## Sn₂ZnPdSr [P4/nmm, #129]
r²SCAN results
interband imaginary permittivity ε″ at 0.5 eV: 53
interband imaginary permittivity ε″ at 0.75 eV: 38
interband imaginary permittivity ε″ at 1 eV: 30
interband imaginary permittivity ε″ at 1.25 eV: 20
interband imaginary permittivity ε″ at 1.5 eV: 17
interband imaginary permittivity ε″ at 2 eV: 11

## SnGa₃Nb₁₂ [Pmmm, #47]
r²SCAN results
interband imaginary permittivity ε″ at 3 eV: 23
interband imaginary permittivity ε″ at 5 eV: 10

## GaRh₂Mg [Fm-3m, #225]
r²SCAN results
interband imaginary permittivity ε″ at 3 eV: 12
interband imaginary permittivity ε″ at 5 eV: 4.1

## Al₆GaCu [P4/mmm, #123]
r²SCAN results
interband imaginary permittivity ε″ at 0.5 eV: 180
interband imaginary permittivity ε″ at 0.75 eV: 97
interband imaginary permittivity ε″ at 1 eV: 53
interband imaginary permittivity ε″ at 1.25 eV: 28
interband imaginary permittivity ε″ at 1.5 eV: 20
interband imaginary permittivity ε″ at 2 eV: 32

## Sr2La4Sb3N2 [I4/mmm]
r²SCAN+rVV10 results
interband imaginary permittivity ε″ at 0.5 eV: 5.1
interband imaginary permittivity ε″ at 0.75 eV: 1.6
interband imaginary permittivity ε″ at 1 eV: 0.45
interband imaginary permittivity ε″ at 1.25 eV: 2.9
interband imaginary permittivity ε″ at 1.5 eV: 6.6
interband imaginary permittivity ε″ at 2 eV: 5.1

## Ga₂Pt₉Ta [P4/mmm, #123]
r²SCAN results
interband imaginary permittivity ε″ at 0.5 eV: 19
interband imaginary permittivity ε″ at 0.75 eV: 20
interband imaginary permittivity ε″ at 1 eV: 28
interband imaginary permittivity ε″ at 1.25 eV: 33
interband imaginary permittivity ε″ at 1.5 eV: 35
interband imaginary permittivity ε″ at 2 eV: 35

## Al₄Ga₃Ag₂ [C2/m, #12]
r²SCAN results
interband imaginary permittivity ε″ at 0.5 eV: 214
interband imaginary permittivity ε″ at 0.75 eV: 117
interband imaginary permittivity ε″ at 1 eV: 70
interband imaginary permittivity ε″ at 1.25 eV: 53
interband imaginary permittivity ε″ at 1.5 eV: 37
interband imaginary permittivity ε″ at 2 eV: 24

## Sn₂GaSb [I-42d, #122]
r²SCAN+rVV10 results
interband imaginary permittivity ε″ at 0.5 eV: 3.3
interband imaginary permittivity ε″ at 0.75 eV: 4.0
interband imaginary permittivity ε″ at 1 eV: 7.0
interband imaginary permittivity ε″ at 1.25 eV: 21
interband imaginary permittivity ε″ at 1.5 eV: 22
interband imaginary permittivity ε″ at 2 eV: 15

## Sc3Ni2 [P-3m1]
r²SCAN results
interband imaginary permittivity ε″ at 3 eV: 12
interband imaginary permittivity ε″ at 5 eV: 7.2

## Mg₄Ba₂GeSi₃ [P-4m2, #115]
r²SCAN results
interband imaginary permittivity ε″ at 3 eV: 20
interband imaginary permittivity ε″ at 5 eV: 5.8

## Zn₂AuCaSi [I4mm, #107]
r²SCAN results
interband imaginary permittivity ε″ at 3 eV: 17
interband imaginary permittivity ε″ at 5 eV: 6.3

## Rh₂NiW [I4/mmm, #139]
r²SCAN results
interband imaginary permittivity ε″ at 0.5 eV: 83
interband imaginary permittivity ε″ at 0.75 eV: 51
interband imaginary permittivity ε″ at 1 eV: 42
interband imaginary permittivity ε″ at 1.25 eV: 35
interband imaginary permittivity ε″ at 1.5 eV: 31
interband imaginary permittivity ε″ at 2 eV: 34

## Zr₂YbH₇ [I4mm, #107]
r²SCAN results
interband imaginary permittivity ε″ at 3 eV: 8.4
interband imaginary permittivity ε″ at 5 eV: 5.1

## RuPaP [P-6m2, #187]
r²SCAN results
interband imaginary permittivity ε″ at 0.5 eV: 67
interband imaginary permittivity ε″ at 0.75 eV: 42
interband imaginary permittivity ε″ at 1 eV: 24
interband imaginary permittivity ε″ at 1.25 eV: 27
interband imaginary permittivity ε″ at 1.5 eV: 20
interband imaginary permittivity ε″ at 2 eV: 30

## Mo₂NbTa₈ [C2/m, #12]
r²SCAN results
interband imaginary permittivity ε″ at 0.5 eV: 109
interband imaginary permittivity ε″ at 0.75 eV: 59
interband imaginary permittivity ε″ at 1 eV: 27
interband imaginary permittivity ε″ at 1.25 eV: 18
interband imaginary permittivity ε″ at 1.5 eV: 15
interband imaginary permittivity ε″ at 2 eV: 17

## ZnFe₂Ti [P4/mmm, #123]
r²SCAN results
interband imaginary permittivity ε″ at 0.5 eV: 53
interband imaginary permittivity ε″ at 0.75 eV: 42
interband imaginary permittivity ε″ at 1 eV: 35
interband imaginary permittivity ε″ at 1.25 eV: 32
interband imaginary permittivity ε″ at 1.5 eV: 28
interband imaginary permittivity ε″ at 2 eV: 24

## Zr3NiIr2ZnGa2 [Amm2]
r²SCAN results
interband imaginary permittivity ε″ at 3 eV: 16
interband imaginary permittivity ε″ at 5 eV: 12

## Y2Ge3 [P4/mbm]
r²SCAN results
interband imaginary permittivity ε″ at 0.5 eV: 62
interband imaginary permittivity ε″ at 0.75 eV: 42
interband imaginary permittivity ε″ at 1 eV: 39
interband imaginary permittivity ε″ at 1.25 eV: 32
interband imaginary permittivity ε″ at 1.5 eV: 32
interband imaginary permittivity ε″ at 2 eV: 23

## NbRuAs [P-62m]
r²SCAN results
interband imaginary permittivity ε″ at 3 eV: 20
interband imaginary permittivity ε″ at 5 eV: 11

## Sn₆Au₃La₂ [I4mm, #107]
r²SCAN results
interband imaginary permittivity ε″ at 0.5 eV: 100
interband imaginary permittivity ε″ at 0.75 eV: 54
interband imaginary permittivity ε″ at 1 eV: 42
interband imaginary permittivity ε″ at 1.25 eV: 27
interband imaginary permittivity ε″ at 1.5 eV: 26
interband imaginary permittivity ε″ at 2 eV: 22

## MnMoTi₂ [P4/mmm, #123]
r²SCAN results
interband imaginary permittivity ε″ at 3 eV: 19
interband imaginary permittivity ε″ at 5 eV: 12

## SnPaN [P4/nmm, #129]
r²SCAN results
interband imaginary permittivity ε″ at 0.5 eV: 28
interband imaginary permittivity ε″ at 0.75 eV: 25
interband imaginary permittivity ε″ at 1 eV: 22
interband imaginary permittivity ε″ at 1.25 eV: 20
interband imaginary permittivity ε″ at 1.5 eV: 20
interband imaginary permittivity ε″ at 2 eV: 23

## RhTa₂Hf₂ [I4/mmm, #139]
r²SCAN results
interband imaginary permittivity ε″ at 0.5 eV: 82
interband imaginary permittivity ε″ at 0.75 eV: 70
interband imaginary permittivity ε″ at 1 eV: 50
interband imaginary permittivity ε″ at 1.25 eV: 32
interband imaginary permittivity ε″ at 1.5 eV: 21
interband imaginary permittivity ε″ at 2 eV: 19

## PtCa₂Ge₂ [C2/m, #12]
r²SCAN results
interband imaginary permittivity ε″ at 0.5 eV: 28
interband imaginary permittivity ε″ at 0.75 eV: 20
interband imaginary permittivity ε″ at 1 eV: 15
interband imaginary permittivity ε″ at 1.25 eV: 12
interband imaginary permittivity ε″ at 1.5 eV: 12
interband imaginary permittivity ε″ at 2 eV: 13

## Ru₂CeP₂ [I4/mmm, #139]
r²SCAN results
interband imaginary permittivity ε″ at 0.5 eV: 31
interband imaginary permittivity ε″ at 0.75 eV: 28
interband imaginary permittivity ε″ at 1 eV: 35
interband imaginary permittivity ε″ at 1.25 eV: 24
interband imaginary permittivity ε″ at 1.5 eV: 23
interband imaginary permittivity ε″ at 2 eV: 20

## InCu₅ [P4/mmm, #123]
r²SCAN results
interband imaginary permittivity ε″ at 3 eV: 9.4
interband imaginary permittivity ε″ at 5 eV: 7.3

## VTiH₄ [P4/mmm, #123]
r²SCAN results
interband imaginary permittivity ε″ at 0.5 eV: 19
interband imaginary permittivity ε″ at 0.75 eV: 26
interband imaginary permittivity ε″ at 1 eV: 26
interband imaginary permittivity ε″ at 1.25 eV: 26
interband imaginary permittivity ε″ at 1.5 eV: 26
interband imaginary permittivity ε″ at 2 eV: 17

## Zr2PtAuAl2 [P-6m2]
r²SCAN results
interband imaginary permittivity ε″ at 0.5 eV: 35
interband imaginary permittivity ε″ at 0.75 eV: 25
interband imaginary permittivity ε″ at 1 eV: 20
interband imaginary permittivity ε″ at 1.25 eV: 19
interband imaginary permittivity ε″ at 1.5 eV: 19
interband imaginary permittivity ε″ at 2 eV: 23

## Bi₃Sc₄Te [Cmmm, #65]
r²SCAN+rVV10 results
interband imaginary permittivity ε″ at 3 eV: 14
interband imaginary permittivity ε″ at 5 eV: 7.7

## Sn₂MgBa [Pnma, #62]
r²SCAN results
interband imaginary permittivity ε″ at 0.5 eV: 20
interband imaginary permittivity ε″ at 0.75 eV: 12
interband imaginary permittivity ε″ at 1 eV: 18
interband imaginary permittivity ε″ at 1.25 eV: 21
interband imaginary permittivity ε″ at 1.5 eV: 17
interband imaginary permittivity ε″ at 2 eV: 22

## CuIrRhBa [R3m, #160]
r²SCAN results
interband imaginary permittivity ε″ at 3 eV: 14
interband imaginary permittivity ε″ at 5 eV: 5.5

## Mg4ZnSn3 [P4/mmm]
r²SCAN results
interband imaginary permittivity ε″ at 3 eV: 8.0
interband imaginary permittivity ε″ at 5 eV: 3.1